DFT results

We ran r²SCAN+rVV10 on triclinic C11H14N3O5P (P-1, #2) and found that its average net Bader charge per C atom is 0.14 e, its average net Bader charge per H atom is 0.15 e, its average net Bader charge per P atom is 3.59 e, its average net Bader charge per O atom is -1.33 e and its average net Bader charge per N atom is -0.16 e. When monoclinic PtSbS4 (C2/m, #12) is calculated with r²SCAN+rVV10, the average interband ε₂ between 800 and 2500 nm is 4.7. When C8H20S2Si2 (P-1) is calculated with r²SCAN+rVV10, the formation energy relative to the convex hull is 124 meV atom⁻¹, the atomization energy per atom is 4.05 eV/atom and the density ρ is 1.24 g/cm3. We ran r²SCAN with HSE06 band edges on Cu vacancy in Cu2GaAlO4 (P-3m1) (in the growth that favours it most) and found that its defect formation energy with EF halfway between the VBM and CBM is 0.55 eV.